Q: What does r2SCAN shifted to the HSE06 gap + SOC give for half-Heusler LiMgBi (F-43m)?
A: The absorption coefficient at 589 nm from direct transitions is 13 per μm and the ideal solar conversion efficiency of a 0.5 micron thick PV cell without phonon-assisted absorption is 15.0 %.

Task: estimate the r2SCAN shifted to the HSE06 gap + SOC result for ZnTe.
Answer: absorption coefficient at 589 nm from direct transitions 0.67 per μm and ideal solar conversion efficiency of a 0.5 micron thick PV cell without phonon-assisted absorption 18.7 %